r²SCAN+rVV10 run on silver indium telluride (AgInTe2) (P-4m2, #115) finished: net moment = 0.00 μB/formula unit
GGA-PBEsol run on Na2LiF3 (C2/m, #12) finished: net moment = 0.00 μB per formula unit
GGA-PBEsol run on Co5Ni (Pm, #6) (remark: doubtful: it relaxed to a cell whose proportions differ from the given one's by over 8%; another spin order may be lower) finished: total spin moment = 8.48 μB per formula unit
r²SCAN+rVV10 run on Hg2CrO4 (P2/c, #13) finished: magnetic moment = 0.00 μB per formula unit
optB86b-vdW run on NaReO4 (I41/a) finished: net moment = 0.00 μB per formula unit
r²SCAN run on RbGd(SO4)2 (P2/c, #13) finished: magnetic moment = 7.00 μB/formula unit
r²SCAN run on DyFeGe2 (P21/m, #11) (remark: 4f moments left out) finished: magnetic moment = 0.00 μB/formula unit
r²SCAN run on LaSc2N3 (P3, #143) finished: net moment = 0.00 μB per formula unit
PBE+U run on Ba5Cr2BiO10 (I4/mmm, #139) (remark: another spin order may be lower) finished: net moment per formula unit = 5.00 μB
PBE+U run on NaScVO4 (Pmc21, #26) (remark: another spin order may be lower) finished: net magnetic moment = 1.00 μB/formula unit
GGA-PBEsol run on Mn2CuAu3 (Cmmm, #65) finished: total spin moment = 0.00 μB per formula unit
PBE+D3(BJ) run on Mo2ReS5Se (P3m1, #156) (remark: another spin order may be lower) finished: net moment per formula unit = 0.56 μB
r²SCAN run on Zr2CO (I41/amd, #141) finished: magnetic moment = 0.00 μB/formula unit
r²SCAN run on Ho8Ir24B5 (Pm-3m) (remark: 4f moments left out) finished: net moment = 0.00 μB per formula unit
r²SCAN run on NaGaGe2O6 (C2/c, #15) finished: magnetic moment per formula unit = 0.00 μB
r²SCAN run on MnCoPdPt (Pmm2, #25) (remark: not the ground state) finished: total spin moment = 6.78 μB per formula unit
r²SCAN run on RbNi2S3 (R-3m, #166) finished: total spin moment = 0.00 μB/formula unit
LDA (VWN) run on Co5Ge2Si3 (P2/m, #10) (remark: another spin order may be lower) finished: total spin moment = 1.67 μB per formula unit
r²SCAN+rVV10 run on TiTeS (P-3m1, #164) finished: magnetic moment = 0.00 μB/formula unit
HSE run on Ca6SnO8 (Fm-3m, #225) finished: magnetic moment per formula unit = 0.00 μB
HSE run on AuRh (P-6m2) (remark: another spin order may be lower) finished: net moment = 1.36 μB/formula unit
r²SCAN+U run on ZnNi15Si8O32 (C2/m, #12) (remark: the magnetic order is undecided) finished: magnetic moment = 2.00 μB/formula unit
r²SCAN+rVV10 run on FrCeCdTe3 (Cmcm, #63) finished: magnetic moment = 0.00 μB/formula unit
r²SCAN run on LuTa2WB8 (P6/mmm, #191) finished: total spin moment = 0.00 μB per formula unit
GGA-PBE run on Co4GeSn (P-6m2, #187) (remark: another spin order may be lower) finished: net magnetic moment = 2.34 μB/formula unit
r²SCAN run on orthorhombic Ni3Sb finished: total spin moment per formula unit = 0.00 μB
HSE run on Cs2KTlF6 (Fm-3m, #225) finished: net magnetic moment per formula unit = 0.00 μB
GGA-PBEsol run on HfTi3N4 (Cmmm, #65) finished: total spin moment = 0.00 μB/formula unit
r²SCAN run on Sr5Ge2N6 (C2/c, #15) finished: magnetic moment = 0.00 μB/formula unit
GGA-PBEsol run on MnFePt6 (Fm-3m, #225) (remark: not the ground state) finished: magnetic moment = 8.54 μB per formula unit
GGA-PBE run on LuSF (Cmcm, #63) finished: net magnetic moment = 0.00 μB per formula unit
r²SCAN run on CoPtAl2 (Fm-3m, #225) (remark: other calculations of this phase find no net moment) finished: net moment = 1.2 μB/formula unit